Simulation summary

Formula  Space group  Case  Theory  Result
NaCd2InSe3S  No. 8  on the lattice of NaCd2GaSe3S  DFT (PBEsol)  lowest optical-branch frequency at the BZ center (negative for an imaginary mode) 35.15 cm-1
MgZn4O5  No. 166  -  DFT (PBEsol)  lowest optical-branch frequency at the BZ center (negative for an imaginary mode) 77.71 cm-1
ZnIn2Te4  No. 160  -  rVV10  lowest optical-branch frequency at the BZ center (negative for an imaginary mode) 16.04 cm-1
Sn2HfF8  No. 12  -  rVV10  lowest optical-branch frequency at the BZ center (negative for an imaginary mode) 60.95 cm-1
TiNiGe  No. 62  -0.75% biaxial strain in the (001) plane  DFT (PBEsol)  lowest optical-branch frequency at the BZ center (negative for an imaginary mode) 114.0 cm-1
MgZr2Al  No. 123  -  EAM (force field)  lowest optical-branch frequency at the BZ center (negative for an imaginary mode) 72.16 cm-1
AlBiO4  Cmmm  -  DFT (PBEsol)  lowest optical-branch frequency at the BZ center (negative for an imaginary mode) 103.8 cm-1
YWO4  Cmmm  -2% biaxial strain in the (001) plane  DFT (r2SCAN)  lowest optical-branch frequency at the BZ center (negative for an imaginary mode) -65.68 cm-1
Sc3SeS2  No. 71  -  hybrid DFT (HSE06)  lowest optical-branch frequency at the BZ center (negative for an imaginary mode) -70.92 cm-1
Pt3CuAl2  No. 123  -  DFT (PBEsol)  lowest optical-branch frequency at the BZ center (negative for an imaginary mode) 69.30 cm-1
HfWS2Te2  No. 187  -  r2SCAN+rVV10  lowest optical-branch frequency at the BZ center (negative for an imaginary mode) 21.60 cm-1
SnGe3Si6  No. 44  +3% biaxial strain in the (100) plane, other dimensions held  DFT (PBEsol)  lowest optical-branch frequency at the BZ center (negative for an imaginary mode) 55.58 cm-1
CaMn2O5  No. 59  -  DFT (PBEsol)  lowest optical-branch frequency at the BZ center (negative for an imaginary mode) 83.05 cm-1
SrSnTeO6  No. 149  -  hybrid DFT (HSE06)  lowest optical-branch frequency at the BZ center (negative for an imaginary mode) 122.7 cm-1
SrNiF6  No. 148  on the lattice of CaNiF6  DFT (r2SCAN)  lowest optical-branch frequency at the BZ center (negative for an imaginary mode) 106.8 cm-1; average high-frequency dielectric constant 2.800; directionally averaged long-wavelength refractive index 1.673
CoS  No. 194  on the lattice of TaS  SevenNet-0 (machine-learned potential)  lowest optical-branch frequency at the BZ center (negative for an imaginary mode) -272.5 cm-1